r2SCAN+rVV10 gives C2H7CmO8S (P-1) a mean net Bader charge per curium atom of 2.31 e, an average H Bader charge of 0.40 e, an average C Bader charge of 0.80 e, an average O Bader charge of -1.35 e and an average S Bader charge of 4.09 e.